Computed values

| formula | space group | functional | magnetic moment [μB per formula unit] |
|---|---|---|---|
| PtNi₈ intermetallic | I4/mmm, no. 139 | HSEsol | 7.07 |